Computed values

- K₅CmO₅ (space group #12): r²SCAN nearest-neighbour distance d(Cm–O) 2.09 angstrom, nearest-neighbour bond length d(K–O) 2.57 angstrom
- ZrMoN₂ (space group #62), point defect O_N (next to 3 Mo and 3 Zr), 1-in-16 replacement: r²SCAN a-axis lattice constant 5.513 angstrom, cell length b 3.041 angstrom, c-axis length 10.52 angstrom, mean dopant-site bond length (CN = 6) 2.289 angstrom, relative change in mean atomic volume 0.084 %
- Zr₉S₂ (space group #141), 300 K: r²SCAN (remark: metallic, and in good metals electrons carry most of the heat; the lattice part leaves out scattering by electrons, so may be too high) lattice contribution to the thermal conductivity parallel to a 4.5 W/mK, κL along b 4.5 W/mK, lattice thermal conductivity along [001] 4.0 W/mK
- Sc₈MnGa₂ (space group #71): r²SCAN Ga quadrupolar coupling constant CQ (absolute value) 16.6 MHz, highest NQR transition frequency for Ga 9.37 MHz